compound; symmetry; method; result
MnO6Pb2W; R3m; r2SCAN+U; "unit cell volume (hexagonal axes, 30 atoms) 410.4 Å³; volume per atom 13.68 Å³"
HfSiO4; P-4m2; MACE-MPA-0 (machine-learned potential); unit cell volume (Z = 1) 64.12 Å³
AsSSn2; R-3m; GGA-PBEsol; "unit cell volume (hexagonal axes) 279.6 Å³; number of formula units Z 3; volume per atom 23.30 Å³"
AlGaGeRh2; Cm; r²SCAN; "unit cell volume 153.9 Å³; number of atoms in the cell 10"
WMoS2Se2; R3m; rev-vdW-DF2; "unit cell volume (hexagonal axes) 348.6 Å³; number of formula units Z 3"
CaP4TiY2; P2/m; r²SCAN; unit cell volume (8 atoms) 168.5 Å³
Cs2N2SZn3; P6/mmm; PET-OMat-S (machine-learned potential); "unit cell volume 245.5 Å³; number of formula units Z 1; volume per atom 30.69 Å³"
CaPdBr6; R-3; GGA-PBE; unit cell volume (hexagonal axes, 24 atoms) 719.6 Å³